First-principles data

[r2SCAN-L] tetragonal Ru2CuAl [P4/mmm], on the lattice of Pt2CuAl: density of states within about 0.2 eV of the Fermi energy = 1.114 states/eV per atom, mean carrier speed at the Fermi energy = 3.222 10⁵ m/s
[r2SCAN] rhombohedral AgAl31O48 [R3]: formation energy per atom = -3.18 eV/atom